PdSn [P6/mmm], at the lattice parameters of AgSn
functional: PBEsol+DMFT
electronic specific-heat coefficient γ: 2.950 mJ/(mol K²)

NdRu2P2 [I4/mmm]
functional: PBEsol+DMFT
remark: not the ground state
electronic specific-heat coefficient γ: 5.830 mJ/(mol K²)

FePt3V2, (010) film, ~11 Å thick ({110} of the parent tetragonal lattice), outermost Pt replaced by Co
functional: PBEsol+DMFT
electronic specific-heat coefficient γ: 38.580 mJ/(mol K²)

CoNi3Se4 [P-43m]
functional: PBEsol+DMFT
electronic specific-heat coefficient γ: 28.680 mJ/(mol K²)